Computed values

CdPa₂O₆ [No. 71] was studied in r2SCAN+U, where its net spin moment equals 0.0 μB/atom.

Within DFT-r2SCAN, RbSn₂Ta₃O₁₀ [No. 38] is found to have a net spin moment of 0.0 μB/atom.

TaCo₂Os [No. 123] was studied in DFT-r2SCAN, where its net spin moment equals 0.0 μB/atom.

Within vdW-DF-cx, HgPdSe₂ [No. 12] is found to have a net spin moment of 0.0 μB/atom.

Within DFT-r2SCAN, SrMg2Cd [Cmcm] is found to have a net spin moment of 0.0 μB/atom.

SrMg₂In₂ [No. 139] was studied in r2SCAN+rVV10, where its net spin moment equals 0.0 μB/atom.

Within DFT-r2SCAN, TiGeSi [No. 43] is found to have a net spin moment of 0.0 μB/atom.

Within DFT-r2SCAN, Pd2ZrGa [Fm-3m] is found to have a net spin moment of 0.0 μB/atom.

Within r2SCAN+rVV10, Tl₂MgNiCl₆ [No. 123] is found to have a net spin moment of 0.0 μB/atom.

NaBiP₂Se₆ [No. 7] was studied in DFT-r2SCAN, where its net spin moment equals 0.0 μB/atom.

Tl2CdSnTe4 [I-42m] was studied in HSEsol, where its net spin moment equals 0.0 μB/atom.

NiFeOF₃ [No. 38] was studied in DFT-PBE, where its net spin moment equals 0.0 μB/atom.

Within DFT-r2SCAN, Gd₄Ir₃Pd [No. 229] is found to have a net spin moment of 3.5 μB/atom.

NaLi₃(SO₄)₂ [No. 147] was studied in DFT-r2SCAN, where its net spin moment equals 0.0 μB/atom.

D023 HfAl₃ [No. 139] was studied in DFT-PBEsol, where its net spin moment equals 0.0 μB/atom.

Within r2SCAN+rVV10, TiMoO₂(PO₄)₂ [No. 85] is found to have a net spin moment of 0.0 μB/atom.